Simulation summary

In the lab, MgF2 (P42/mnm) shows a refractive index of 1.378 (at 1000 nm, Kodak Irtran 1) and a size of the birefringence of 0.012 (single crystal, green light, optically positive).
Q: What does DFT-LDA give for tetragonal MgF₂ (remark: of the electrons alone, at long wavelengths)?
A: The RI is 1.43 and the Δn is 0.0132.

Task: estimate the r2SCAN meta-GGA result for trigonal CaRhSbO₆ [P-31c].
Answer: DOS at the Fermi level 0.21 per eV per atom

Q: What does r²SCAN+rVV10 give for trigonal GdRhI [P-3m1]?
A: The plasma frequency is 0.71 eV, the rms Fermi velocity ⟨v_F²⟩^(1/2) is 2.12 ×10⁵ m/s, the electrical resistivity times electron MFP is 288 ×10⁻¹⁶ Ω m², the minimum plasma frequency is 0.69 eV, the largest principal plasma frequency is 0.73 eV and the ρλ product along the best axis is 246 ×10⁻¹⁶ Ω m².

Q: What does r2SCAN meta-GGA give for tetragonal La₂TiRh₃Ge₄ [P-4m2]?
A: The mean Bader charge on lanthanum atoms is 1.57 e, the mean Bader charge on titanium atoms is 1.30 e, the mean Bader charge on rhodium atoms is -0.97 e and the mean Bader charge on germanium atoms is -0.38 e.

Task: estimate the LAK result for rhombohedral Ga₂AlB₂N₅ [R3m] (under an applied pressure of 6 GPa).
Answer: mean atomic volume 9.0 Å³/atom

Task: estimate the r2SCAN meta-GGA result for La2Ir2Si [C2/c].
Answer: imaginary part of the interband dielectric function at 3 eV 18 and imaginary part of the interband dielectric function at 5 eV 9.5

Q: What does r²SCAN+rVV10 with HSE06 band edges give for a Sb atom occupying a Ge lattice site in cubic Cs₂GeCl₆ [Fm-3m]?
A: The E(0/+) - E_VBM is 1.81 eV, the E_CBM - E(0/+) is 1.65 eV, the E(-/0) - E_VBM is 2.61 eV and the E_CBM - E(-/0) is 0.85 eV.

Q: What does r2SCAN meta-GGA give for cubic HfZr₃C₄ [Pm-3m]?
A: The modulus of elasticity in shear is 177 GPa and the Young's modulus is 425 GPa.

Task: estimate the r²SCAN+U+rVV10 result for monoclinic NaPb₂MnBr₈ [P2/m].
Answer: DOS at the Fermi level (SOC included) 0.31 per eV per atom

Task: estimate the HSE06 with spin–orbit coupling result for holes in cubic CdZn₃Te₄ [P-43m].
Answer: S at carrier concentration 1e+18 cm⁻³ and T = 900 K 613 uV/K, S at carrier concentration 1e+19 cm⁻³ and T = 900 K 416 uV/K, S at carrier concentration 1e+20 cm⁻³ and T = 900 K 226 uV/K and S at carrier concentration 1e+21 cm⁻³ and T = 900 K 87 uV/K

Q: What does r2SCAN meta-GGA give for trigonal Rb₃Bi(PO₄)₂ [P-3m1]?
A: The 3p orbital population per P atom (occupied states) is 1.1, the mean energy of the filled phosphorus 3p states measured from the valence band edge is -4.69 eV, the 2p orbital population per O atom (occupied states) is 5.1 and the mean energy of the filled oxygen 2p states measured from the valence band edge is -2.53 eV.

Q: What does r2SCAN meta-GGA give for orthorhombic ScNbIr₂Sb₂ [Pmn2₁]?
A: The powder SHG coefficient is 33.0 pm/V, the maximum SHG coefficient d for parallel pump and harmonic polarizations is 48.2 pm/V and the nonlinear optical Miller delta δM is 0.010 pm/V.